{"compound": "LaMoO4F (lanthanum fluoride molybdate)", "space_group": "P2_1/c", "method": "r2SCAN", "rigidity modulus [GPa]": 26.0, "Young modulus [GPa]": 69.6, "Poisson's ratio": 0.34, "ρ_calc [g/cc]": 4.70, "modulus of hydrostatic compression [GPa]": 70.0, "universal anisotropic index": 0.47}
{"compound": "Ca2 O1 Sc2 Sn2", "space_group": "I4/mmm", "method": "r2SCAN", "rigidity modulus [GPa]": 43.2, "Young modulus [GPa]": 106, "Poisson's ratio": 0.23, "ρ_calc [g/cc]": 4.35, "modulus of hydrostatic compression [GPa]": 63.4, "universal anisotropic index": 0.48}
{"compound": "Ba2ZnTe2F2", "space_group": "P-4m2", "method": "r2SCAN+rVV10", "rigidity modulus [GPa]": 24.8, "Young modulus [GPa]": 63.2, "Poisson's ratio": 0.27, "ρ_calc [g/cc]": 5.72, "modulus of hydrostatic compression [GPa]": 45.3, "universal anisotropic index": 1.2}
{"compound": "Ga2 Ni4 Zn3", "space_group": "C2/m", "method": "r2SCAN", "rigidity modulus [GPa]": 57.2, "Young modulus [GPa]": 153, "Poisson's ratio": 0.34, "ρ_calc [g/cc]": 8.77, "modulus of hydrostatic compression [GPa]": 160, "universal anisotropic index": 3.1}
{"compound": "Pd5 Zn3", "space_group": "Cmmm", "method": "r2SCAN", "rigidity modulus [GPa]": 48.8, "Young modulus [GPa]": 133, "Poisson's ratio": 0.36, "ρ_calc [g/cc]": 10.6, "modulus of hydrostatic compression [GPa]": 163, "universal anisotropic index": 2.7}
{"compound": "Cr1 O32 Zr15", "space_group": "P1", "method": "r2SCAN", "rigidity modulus [GPa]": 111, "Young modulus [GPa]": 286}
{"compound": "Hf4 S1 Se1", "space_group": "P-6m2", "method": "r2SCAN", "rigidity modulus [GPa]": 78.3, "Young modulus [GPa]": 196, "Poisson's ratio": 0.25, "ρ_calc [g/cc]": 11.4, "modulus of hydrostatic compression [GPa]": 130, "universal anisotropic index": 0.35}
{"compound": "AgCu2GaTe4", "space_group": "I-42m", "method": "r2SCAN+rVV10", "rigidity modulus [GPa]": 9.8, "Young modulus [GPa]": 27.7, "Poisson's ratio": 0.42, "ρ_calc [g/cc]": 6.25, "modulus of hydrostatic compression [GPa]": 57.4, "universal anisotropic index": 2.5}
{"compound": "Cr3 Mo4", "space_group": "I4/mmm", "method": "r2SCAN", "rigidity modulus [GPa]": 114, "Young modulus [GPa]": 283, "Poisson's ratio": 0.24, "ρ_calc [g/cc]": 8.88, "modulus of hydrostatic compression [GPa]": 181, "universal anisotropic index": 0.46}
{"compound": "Nb2 Te3", "space_group": "C2/m", "method": "r2SCAN+rVV10", "rigidity modulus [GPa]": 33.6, "Young modulus [GPa]": 84.0, "Poisson's ratio": 0.25, "ρ_calc [g/cc]": 7.62, "modulus of hydrostatic compression [GPa]": 46.7, "universal anisotropic index": 2.0}
{"compound": "CsDy(C2O4)(SO4)·H2O", "space_group": "P2_1/c", "method": "r2SCAN+rVV10", "rigidity modulus [GPa]": 21.2, "Young modulus [GPa]": 54.2, "Poisson's ratio": 0.28, "ρ_calc [g/cc]": 3.96, "modulus of hydrostatic compression [GPa]": 39.3, "universal anisotropic index": 0.55}
{"compound": "BaAlGe", "space_group": "P63/mmc", "method": "r2SCAN", "rigidity modulus [GPa]": 37.9, "Young modulus [GPa]": 90.2, "Poisson's ratio": 0.19, "ρ_calc [g/cc]": 4.61, "modulus of hydrostatic compression [GPa]": 47.2, "universal anisotropic index": 0.12}
{"compound": "Sn4P3 (tetratin triphosphide)", "space_group": "R-3m", "method": "r2SCAN", "rigidity modulus [GPa]": 41.0, "Young modulus [GPa]": 98.3, "Poisson's ratio": 0.20, "ρ_calc [g/cc]": 5.78, "modulus of hydrostatic compression [GPa]": 53.1, "universal anisotropic index": 0.45, "lab value": "density = 5.87 g/cm³ (As3Sn4 type, X-ray diffraction)"}
{"compound": "Ba1 Ca6 Sr1", "space_group": "P-6m2", "method": "r2SCAN", "rigidity modulus [GPa]": 6.4, "Young modulus [GPa]": 16.7, "Poisson's ratio": 0.31, "ρ_calc [g/cc]": 2.03, "modulus of hydrostatic compression [GPa]": 14.7, "universal anisotropic index": 1.1}
{"compound": "Ir1 Sc3 Zn1", "space_group": "Cmcm", "method": "r2SCAN", "rigidity modulus [GPa]": 48.0, "Young modulus [GPa]": 123, "Poisson's ratio": 0.28, "ρ_calc [g/cc]": 6.80, "modulus of hydrostatic compression [GPa]": 92.8, "universal anisotropic index": 0.35}
{"compound": "Ga2 Ni1 Yb1", "space_group": "Cmcm", "method": "r2SCAN", "rigidity modulus [GPa]": 39.3, "Young modulus [GPa]": 101, "Poisson's ratio": 0.29, "ρ_calc [g/cc]": 8.99, "modulus of hydrostatic compression [GPa]": 76.5, "universal anisotropic index": 0.98}